DFT results

Formula & Space group & System & Theory & Result & lab value \\
\hline
Ca2MnS3 & Pnma & - & r²SCAN & V/N 21.6 A^3/atom & - \\
VWCN & P3m1, no. 156 & - & PET-OMat-S (machine-learned potential) & softest optical mode frequency at q = 0 (negative if unstable) 229.7 cm-1 & - \\
Ca₃PuTe₄ & P4/mmm, no. 123 & - & HSE & calculated electronic band gap 0.00 eV & - \\
C₂₄H₄₆Cl₂P₂Pd & P1̄, no. 2 & - & HSE & calculated electronic band gap 3.85 eV & - \\
SrPbHf₂O₆ & Imm2, no. 44 & +1.5% (100) biaxial strain, out-of-plane dimension fixed & GGA-PBEsol & optical absorption threshold at 10 per micron 3.912 eV; optical reflectivity at a wavelength of 589 nm 17.97 %; n(589 nm) 2.471; extinction coefficient κ (λ = 589 nm) 0.000; n(193 nm) 2.044; extinction coefficient κ (λ = 193 nm) 1.905 & - \\
Na3In3IrO8 & R-3m & - & r²SCAN & mean Bader atomic volume of sodium 8.1 Å^3; mean Bader atomic volume of indium 12.3 Å^3; mean Bader atomic volume of iridium 12.5 Å^3; mean Bader atomic volume of oxygen 14.9 Å^3 & - \\
SbAsS₃ & Pnma, no. 62 & - & HSE06+D3 & calculated direct gap Eg^dir 1.84 eV; density 4.40 g cm⁻³; formation energy ΔEcp relative to the most competing phases 36 meV/atom & SbAsS3 (getchellite, P21/c): density = 3.98 g/cm³ (synthetic, X-ray density) \\
C11H11F3N2O3S & P-1 & - & r²SCAN+rVV10 shifted to the HSE06 gap & n(589 nm) at 27° from the b axis 1.52; refractive index at 589 nm in a direction 19° from the a axis 1.74; n(589 nm) at 17° from c 1.86 & - \\
Sc₂Zr₄Sn₃C₃ & C2/c, no. 15 & - & r²SCAN & average QTAIM charge of Sc 1.59 e; average QTAIM charge of Zr 1.64 e; average QTAIM charge of Sn -1.01 e; average QTAIM charge of C -2.23 e & - \\
TiTaNb₂ & P4/mmm, no. 123 & - & r²SCAN & number of electrons in occupied 3d states per Ti atom 2.8; occupied Ti 3d band centre relative to EF -1.23 eV; number of electrons in occupied 5d states per Ta atom 4.0; occupied Ta 5d band centre relative to EF -1.64 eV; number of electrons in occupied 4d states per Nb atom 4.4; occupied Nb 4d band centre relative to EF -1.65 eV & - \\
zinc oxide & P3m1, no. 156 & - & r²SCAN & powder SHG coefficient 11.9 pm/V; maximum SHG coefficient d for parallel pump and harmonic polarizations 23.8 pm/V; Miller's delta 0.297 pm/V & - \\
Y6Pt2In & Immm & - & r²SCAN & reflectance at 450 nm 46 %; reflectance at 550 nm 52 %; reflectance at 633 nm 56 %; reflectance at 650 nm 57 % & - \\